We ran G0W0 with spin-orbit coupling on rhombohedral Rb2Mo3O12Te in R3 and found that its computed band gap is 3.69 eV.
When triclinic C16H12MnN2O4 in P-1 is calculated with r2SCAN+rVV10, the C45 is -4.8 GPa, the C46 is -2.7 GPa and the C56 is 5.5 GPa.
When monoclinic C6F6 in P2_1/c is calculated with r²SCAN, the directional harmonic mean hole mass ⟨1/mh*⟩⁻¹ is 4.804 m0.
We ran r2SCAN+U on tetragonal VLi2F6 in P4_2/mnm and found that its C11 is 92.9 GPa, its C12 is 48.8 GPa, its C13 is 31.5 GPa, its C33 is 107 GPa, its C44 is 35.0 GPa and its C66 is 43.5 GPa.
We ran r²SCAN on Hf3Ti2Rh3 in Immm and found that its Hf 5d electron count per atom (filled states) is 2.9, its EF-referenced center of mass of the occupied Hf 5d partial DOS is -3.00 eV, its Ti 3d electron count per atom (filled states) is 2.9, its EF-referenced center of mass of the occupied Ti 3d partial DOS is -1.41 eV, its Rh 4d electron count per atom (filled states) is 8.3 and its EF-referenced center of mass of the occupied Rh 4d partial DOS is -3.48 eV.
When tetragonal PtCa2N2 in I4/mmm is calculated with HSE, the computed band gap is 1.01 eV.
We ran r²SCAN on a (221)-oriented surface of tetragonal Na8LiC3N15 in P4/mmm (remark: may be polar) and found that its E_surf is 0.50 J/m2.
When monoclinic Bi5LaO9 in Cm is calculated with r2SCAN + SOC, the Eg (r2SCAN+SOC) is 1.50 eV.
We ran r2SCAN with HSE06 band edges on the oxygen self-interstitial in cubic Mg2GeO4 in Fd-3m (remark: further charges may be stable) and found that its unpaired-electron count n_unp at a net charge of +1 is 1, its unpaired-electron count n_unp at a net charge of 0 is 0.00 and its unpaired-electron count n_unp at a net charge of -2 is 0.00.
When B20 CrSi is calculated with revPBE, the spin magnetic moment of Cr is 0.54 μB.
We ran r²SCAN on cubic Cu2MgSc in Fm-3m and found that its magnetization M is 0.00 μ_B/atom.
We ran r²SCAN on orthorhombic AuPd3 in Imm2 and found that its magnitude of the Pd spin magnetic moment with spin-orbit coupling is 0.26 μB and its net spin magnetisation including spin-orbit coupling is 0.76 μB per formula unit.
We ran r²SCAN on Fe5B3 in I4/mcm and found that its real part of the relative permittivity at 633 nm is -0.87 and its ε″(633 nm) is 20.
We ran r²SCAN on the (001) surface of Co5Ni2 in C2/m (ending in Co over Ni, Co, Co and Co) and found that its work function is 4.24 eV.
We ran r²SCAN on hexagonal Mg3Ca5Sr in P6_3/mcm and found that its bare intraband plasma frequency ħω_p is 3.12 eV, its minimum principal-axis bare plasma energy ħω_p,min is 2.93 eV, its lowest plasmon frequency is 9.12 eV, its Q_LSP (−ε′/ε″) at 633 nm is 2.0, its solar absorptivity of the opaque material is 25 % and its T_vis of a 10 nm film is 58 %.
When a statistically disordered mixed crystal of (Bi0.7335As0.2665)2Te3 in R-3m is calculated with r2SCAN+rVV10, the mean separation between nearest-neighbor bismuth and tellurium atoms is 3.15 Å and the mean separation between nearest-neighbor arsenic and tellurium atoms is 3.00 Å.
When monoclinic Ta3C2O in C2/m is calculated with r²SCAN, the rigidity modulus is 107 GPa and the elastic modulus (E) is 283 GPa.
We ran r²SCAN on tetragonal VN in I4_1md (at 600 K) and found that its third- to second-order force ratio F3/F2 in percent at classical thermal displacements is 13, its four-phonon scattering as a percentage of all scattering of heat-carrying phonons is 4 and its 100 × κC/(κP + κC) is 1.
Experiment gives MnO (Fm-3m) a formation enthalpy of -90.8 kcal/mol (298 K). We ran r²SCAN on rock-salt MnO in Fm-3m and found that its formation energy from the elements is -1.87 eV/atom.
When PdPtNiGa in P4/nmm is calculated with GGA-PBEsol (remark: without LO-TO splitting), the highest optical phonon frequency at Γ is 231 cm^-1.
We ran TASK on TiSiC2 in P63mc and found that its me* is 0.41 m0.
We ran PET-MAD-S 1.6 (machine-learned potential) on rhombohedral CuTeAsSe in R3m (remark: without LO-TO splitting) and found that its highest optical phonon frequency at Γ is 212 cm^-1.
When trigonal Cu3ZnO6H6Cl2 in P-3m1 is calculated with r2SCAN+rVV10, the in-plane electron effective mass m*ab is 3.1 m0 and the c-axis electron effective mass is 45 m0.
We ran r2SCAN+U on CuCo2(PO4)2 in P-1 and found that its nearest-neighbour P–O distance is 1.52 Å, its nearest-neighbour Cu–O distance is 1.91 Å and its nearest-neighbour Co–O distance is 2.01 Å.